Calculated properties

According to r²SCAN, CaPd$_2$Ga (space group P6$_3$/mmc) (remark: metallic, and in good metals electrons carry most of the heat) has a K/G of 2.06, a P-wave velocity V$_P$ of 3.95 km s⁻¹, a speed of sound (transverse waves) of 2.15 km s⁻¹, a v$_m$ of 2.39 km s⁻¹, a θ$_D$ of 266 K and a κ$_{min}$ of 0.64 W/m-K.
At the r²SCAN+DMFT at 600 K with a fixed double counting, paramagnetic level, Ti$_3$CoN (space group Pm-3m) (double counting: fixed, bands: r2scan, kelvin: 600) shows a DMFT gap in the paramagnetic phase of 0.0 eV, a m*/m$_{band}$ (DMFT) of 1.33, a Sommerfeld coefficient γ per formula unit from DMFT of 12.0 mJ/(mol K²), a largest PM-state long-lived site magnetic moment along one axis calculated with DMFT of 0.34 μB and a maximum instantaneous local moment along a single axis (DMFT) of 1.55 μB.
According to r²SCAN, Ca$_3$MgGa (space group Pm-3m) has a Ca-3d N(E$_F$) per eV per Ca atom of 0.54, a Ga-4s N(E$_F$) per eV per Ga atom of 0.012 and a Ga-4p N(E$_F$) per eV per Ga atom of 0.62.
According to r²SCAN, L12 Fe$_3$Ni (111) (space group Pm-3m) (4.0 Å film) (remark: doubtful: it includes the strain energy of another functional's geometry) has a surface energy σ of 2.16 J m⁻².
According to r²SCAN with HSE06 band edges, Sr vacancy in SrMg2S3 (space group P-3m1) (in the growth that favours it most) (remark: further charges may be stable) has a formation energy with the Fermi level at midgap of -0.65 eV.
According to r²SCAN, Zr$_2$NbVN$_4$ (space group P1) has a density of states within about 0.4 eV of the Fermi energy of 0.270 states/eV per atom.
At the HSE06 level, EuNi$_3$ (space group R-3m) (remark: doubtful: the cells may be in different spin or electronic states, so their differences needn't come from the stated change) shows a cell volume per atom of 17.8 Å³/atom.
At the r²SCAN level, Sr$_5$Tl$_3$ (space group I4/mcm) shows a density of states at the Fermi level of 0.61 per eV per atom.
At the r²SCAN level, Ni3PS (space group P21/m) shows a NN Ni–P separation of 2.22 Å and a NN Ni–S separation of 2.22 Å.
According to r²SCAN, PbPd2Pa2S6 (space group P-1) has a number of electrons in occupied 5f states per Pa atom of 1.7, a centre of gravity of the occupied Pa 5f states with respect to the top of the valence band of -1.61 eV, a number of electrons in occupied 3p states per S atom of 4.4 and a centre of gravity of the occupied S 3p states with respect to the top of the valence band of -3.27 eV.
At the r²SCAN level, Sc4IrIn3 (space group P4/mmm) shows a CIE L* of 75, an a* (CIELAB colour) of -1, a CIELAB b* of 3 and a chroma C* of 3.
According to r²SCAN, Cu$_2$ZnSiTe$_2$S$_2$ (space group Fmm2) has a hole effective mass along the a axis of 0.21 m_0, a hole effective mass along b of 1.4 m_0 and a c-axis hole effective mass of 3.1 m_0.
At the r²SCAN with HSE06 band edges level, N replacing O in Y$_2$Mo$_3$O$_{12}$ (space group P-42$_1$m) (site 4e at 0.37 0.87 0.69, in the growth that favours it most) shows a formation energy with the Fermi level at midgap of 3.41 eV.
According to AM05, Ag3Cd2BiO6 (space group C2/m) (-1% biaxial strain in the (010) plane) has a computed E$_{gap}$ of 0.00 eV.
According to r²SCAN, PdTeS (space group C2/m) has an elastic modulus c$_{46}$ of 9.9 GPa.
At the r²SCAN+rVV10 level, AgCuGa$_2$Te$_2$Se$_2$ (space group C2) (at 300 K) shows a phonon frequency below which 50% of the heat is carried for a grain size of 100 nm of 37 cm-1 and a phonon frequency below which 90% of the heat is carried for a grain size of 100 nm of 94 cm-1.
According to SCAN+rVV10, a sheet of Sc$_2$Se$_3$ (space group P-3m1) (1 layer) has a cleavage energy of 0.21 J m⁻².
At the r²SCAN level, Mg4ZnIn4 (space group I4/mmm) shows a formation enthalpy of -0.07 eV per atom.
According to r²SCAN, the Sb 3d core level of La$_3$Au$_3$Sb$_4$ (space group I-43d) (reference: antimony, in space group 166) has a binding energy relative to the valence band maximum of 527.21 eV, a core-level shift (CLS) of -0.99 eV, an initial-state CLS of -1.19 eV and a BE shift due to core-hole screening of 0.20 eV.
According to r²SCAN, YbAgS$_2$ (space group I4$_1$/amd) has an E$_{hull}$ of 0.0 meV/atom, an E$_{coh}$ per atom of 4.08 eV per atom, a ρ$_{calc}$ of 6.81 g/cm³ and an E$_{form}$ (SOC) of -1.391 eV per atom.
At the r²SCAN+rVV10 level, CsTbS$_2$ (space group P6$_3$/mmc) shows a B$_0$ of 48 GPa.
According to PET-MAD-S 1.6 (machine-learned potential), zincblende MgSe (+1.5% biaxial strain in the (111) plane) has a lowest zone-center optical phonon frequency (negative if imaginary) of 265.5 cm-1, an average lattice thermal conductivity at room temperature of 26.15 W/m-K, a lattice thermal conductivity perpendicular to the c axis at room temperature of 26.10 W/m-K, a phonon thermal conductivity along the c-axis at room temperature of 26.25 W/m-K and an isotropic average of the lattice thermal conductivity tensor at room temperature in the absence of isotopic disorder of 29.27 W/m-K.
According to r²SCAN with HSE06 band edges, the Si(001)–GdSi interface, with Ga segregated at the interface (remark: this method failed a lab check: a barrier's change on adding atoms; 4f levels left out) has an n-type SBH of 0.392 eV and a p-type SBH of 0.727 eV.
At the r²SCAN level, Cu$_5$Au$_2$Si (space group I4/mmm) (remark: metallic, and in good metals electrons carry most of the heat) shows a K/G of 4.62, a P-wave velocity V$_P$ of 4.20 km s⁻¹, a speed of sound (transverse waves) of 1.72 km s⁻¹, a v$_m$ of 1.95 km s⁻¹, a θ$_D$ of 246 K and a κ$_{min}$ of 0.76 W/m-K.
According to r²SCAN+U, Na2UBr6 (space group #164) has a lattice vibrational free energy at 50 K of 17 meV/atom, a lattice vibrational free energy at 100 K of 8 meV/atom, a lattice vibrational free energy at 200 K of -25 meV/atom, a lattice vibrational free energy at 298 K of -69 meV/atom, a lattice vibrational free energy at 600 K of -248 meV/atom and a lattice vibrational free energy at 1000 K of -546 meV/atom.
At the PBEsol level, NbSi5C6 (space group P3m1) shows a density of states within about 0.4 eV of the Fermi energy of 0.201 states/eV per atom.
According to rev-vdW-DF2, PtS (space group P4$_2$/mmc) has a lowest zone-center optical phonon frequency (negative if imaginary) of 103.8 cm-1.
At the r²SCAN+rVV10 level, PaOCl (space group C2/m) shows an in-plane effective electron mass m*$_e$,∥ of 2.2 m_0, a m*$_{DOS}$ (electrons) of 6.4 m_0, a CB effective density of states at room temperature of 4e+20 cm^-3, an energy separation to the next conduction band of the same spin of 0.06 eV, an effective mass of a hole (m*$_h$) of 17 m_0 and an in-plane hole mass of 11 m_0.
According to r²SCAN, HfZrTa$_4$ (space group F-43m) has a G-modulus of 20.8 GPa, an E of 59.6 GPa, a Poisson's ratio σ of 0.43, a ρ$_{calc}$ of 13.7 g/cm³, an incompressibility K of 150 GPa and a universal anisotropy index A^U of 0.08.
According to r²SCAN, Zr$_2$MnAl (space group P4/mmm) has an average partial charge on zirconium by Bader partitioning of 0.78 e, an average partial charge on manganese by Bader partitioning of -0.68 e and an average partial charge on aluminum by Bader partitioning of -0.88 e.
At the r²SCAN level, HgSiSe (space group P21/m) shows a cell volume per atom of 23.8 Å³/atom.
At the r²SCAN+rVV10 level, Li$_2$SiO$_3$ (space group Cmc2$_1$) shows a computed E$_{gap}$ of 6.05 eV.